DFT results

crystal & symmetry & method & result \\
\hline
Li4Cu2Fe2O7 & C2/c & PBE+U & cell volume (60 atoms) 583.2 Å³; volume per atom 9.720 Å³ \\
AlBO3 & Pnma & r2SCAN meta-GGA & cell volume 163.2 Å³; number of atoms in the cell 20 \\
defect chalcopyrite CdGa$_2$Se$_4$ & - & PET-OMAD-S+D3(BJ) (machine-learned potential) & cell volume 336.8 Å³; number of formula units Z 2; volume per atom 24.06 Å³ \\
Yb$_2$Co$_3$NiSi$_4$ & No. 21 & MACE-MPA-0 (machine-learned potential) & cell volume 297.8 Å³; number of atoms in the cell 20; volume per atom 14.89 Å³ \\
Si$_2$GeO$_6$ & No. 5 & rigid-ion Morse (force field) & cell volume 247.3 Å³; number of formula units Z 2 \\
Ba$_2$Bi$_2$O$_5$ & No. 62 & MACE-MPA-0 (machine-learned potential) & cell volume 828.0 Å³; number of atoms in the cell 36 \\
TaNbC$_2$ & No. 123 & r2SCAN meta-GGA & cell volume 44.76 Å³; number of formula units Z 1 \\
FeVO4 & F222 & MACE-MPA-0 (machine-learned potential) & cell volume (Z = 4) 280.8 Å³ \\
FeN & I4/mmm & r2SCAN meta-GGA & cell volume 35.66 Å³; number of atoms in the cell 4; volume per atom 8.915 Å³ \\
Si3Sn & Fm-3m & PET-MAD-S 1.6 (machine-learned potential) & cell volume 282.6 Å³; number of formula units Z 4 \\
HfSnGe2O8 & Cm & GGA-PBEsol & cell volume (24 atoms) 291.7 Å³ \\
SnGa4Se7 & Pc & r2SCAN meta-GGA & cell volume 650.5 Å³; number of atoms in the cell 24 \\
SiSn & I212121 & PET-OMAD-S (machine-learned potential) & cell volume (16 atoms) 425.2 Å³ \\
NaZn$_2$AlO$_4$ & No. 31 & r2SCAN meta-GGA & cell volume (Z = 2) 190.7 Å³ \\
Ga2P2SnO8 & P-3 & rev-vdW-DF2 & cell volume 194.2 Å³; number of formula units Z 1 \\
antiperovskite Ca$_3$NGe & - & r2SCAN+rVV10 & cell volume (5 atoms) 109.7 Å³ \\